formula & symmetry & functional & remark & result \\
\hline
YCrAl5 & P4/mmm, #123 & DFT (r2SCAN) & - & elastic constant C11 170 GPa; elastic constant C12 12.4 GPa; elastic constant C13 51.3 GPa; elastic constant C33 157 GPa; elastic constant C44 78.3 GPa; elastic constant C66 44.1 GPa \\
Sr2LuWO6 & C2/m, #12 & r2SCAN+U & - & elastic constant C46 -7.8 GPa \\
Ca2Ni2Ga3 & C2/m, #12 & DFT (r2SCAN) & - & elastic constant C44 71.3 GPa; elastic constant C55 38.8 GPa; elastic constant C66 30.7 GPa; elastic constant C15 -8.8 GPa; elastic constant C25 1.9 GPa; elastic constant C35 28.0 GPa \\
Ba3SrMg2Si4O14 & Cm, #8 & DFT (r2SCAN) & - & elastic constant C46 -1.4 GPa \\
LaPdZnAl2 & Imm2, #44 & DFT (r2SCAN) & - & elastic constant C44 46.7 GPa; elastic constant C55 36.3 GPa; elastic constant C66 25.4 GPa \\
InAlP2S8 & P222, #16 & r2SCAN+rVV10 & elastically unstable & elastic constant C44 1.4 GPa; elastic constant C55 6.3 GPa; elastic constant C66 -0.8 GPa \\
Sc3CuGe3 & C2/m, #12 & DFT (r2SCAN) & - & elastic constant C44 76.9 GPa; elastic constant C55 56.7 GPa; elastic constant C66 62.6 GPa; elastic constant C15 -0.4 GPa; elastic constant C25 4.8 GPa; elastic constant C35 -0.2 GPa \\
C4H16Br3CeO4 & P-1 & r2SCAN+rVV10 & - & elastic constant C24 -2.2 GPa; elastic constant C25 -0.6 GPa; elastic constant C26 3.2 GPa; elastic constant C34 3.4 GPa; elastic constant C35 -1.3 GPa; elastic constant C36 2.5 GPa \\
Ag2Cr2GeS6 & C2/m, #12 & DFT (r2SCAN) & - & elastic constant C46 2.8 GPa \\
C13H20O2 & Cc, #9 & r2SCAN+rVV10 & - & elastic constant C44 7.4 GPa; elastic constant C55 10.5 GPa; elastic constant C66 7.0 GPa; elastic constant C15 3.6 GPa; elastic constant C25 2.6 GPa; elastic constant C35 3.0 GPa \\
LaMg4Ag5 & P4/mmm & DFT (r2SCAN) & - & elastic constant C11 77.6 GPa; elastic constant C12 56.0 GPa; elastic constant C13 56.9 GPa; elastic constant C33 95.5 GPa; elastic constant C44 39.5 GPa; elastic constant C66 51.8 GPa \\
CaCu2In3 & Cmcm, #63 & DFT (r2SCAN) & - & elastic constant C44 37.4 GPa; elastic constant C55 35.7 GPa; elastic constant C66 28.6 GPa \\
MgNi4Ga3 & R-3m, #166 & DFT (r2SCAN) & - & elastic constant C11 261 GPa; elastic constant C12 112 GPa; elastic constant C13 86.3 GPa; elastic constant C33 251 GPa; elastic constant C44 45.2 GPa; elastic constant C14 -29.2 GPa \\
SrC2-II & - & DFT (r2SCAN) & - & elastic constant C44 43.0 GPa; elastic constant C55 12.7 GPa; elastic constant C66 17.0 GPa; elastic constant C15 -1.1 GPa; elastic constant C25 11.0 GPa; elastic constant C35 7.4 GPa \\
Cu6InAl6 & Immm, #71 & DFT (r2SCAN) & - & elastic constant C11 171 GPa; elastic constant C12 81.4 GPa; elastic constant C13 82.3 GPa; elastic constant C22 183 GPa; elastic constant C23 91.3 GPa; elastic constant C33 164 GPa \\
Co7Ir3 & Amm2, #38 & DFT (r2SCAN) & - & elastic constant C11 309 GPa; elastic constant C12 181 GPa; elastic constant C13 168 GPa; elastic constant C22 303 GPa; elastic constant C23 167 GPa; elastic constant C33 290 GPa \\